Computed values

Task: estimate the PET-OMat-S (machine-learned potential) result for TiO2(B) (C2/m).
Answer: conventional cell volume (Z = 8) 293.5 Å³

Task: estimate the r²SCAN result for Sc4Pd2In5 (#10).
Answer: unit cell volume (11 atoms) 234.7 Å³

Q: What does SevenNet-0+D3(BJ) (machine-learned potential) give for C4H6N2S2Si (#59)?
A: The cell volume V (Z = 2) is 369.3 Å³.

Q: What does r²SCAN give for Sr4O3(O2) (#166)?
A: The unit cell volume (hexagonal axes) is 467.1 Å³ and the number of atoms in the cell is 27.

Task: estimate the r²SCAN result for Na2NpF6 (P321).
Answer: volume of the unit cell (9 atoms) 112.4 Å³

Q: What does optB88-vdW give for IrRhNi4Al6 (I4mm)?
A: The unit-cell volume is 304.2 Å³, the number of formula units Z is 2 and the volume per atom is 12.68 Å³.

Task: estimate the r2SCAN+rVV10 result for Bi11In20WSe48 (#1).
Answer: unit cell volume 2265 Å³, number of formula units Z 1 and volume per atom 28.31 Å³

Q: What does GGA-PBEsol give for Sr2Ca2MgCdP4 (Cm)?
A: The unit cell volume is 484.1 Å³ and the number of formula units Z is 2.